Q: What does PET-OMAD-S (machine-learned potential) give for Li₂HgSiSe₄ (I-42m)?
A: The lowest zone-centre optic mode frequency (negative when imaginary) is 41.56 cm^-1, the lattice thermal conductivity (κxx + κyy + κzz)/3 at 300 K is 1.817 W m-1 K-1, the lattice thermal conductivity κ⊥ (normal to c) at 300 K is 1.969 W m-1 K-1, the κph ∥ c at 300 K is 1.515 W m-1 K-1 and the average lattice thermal conductivity of the isotopically pure crystal at 300 K is 1.844 W m-1 K-1.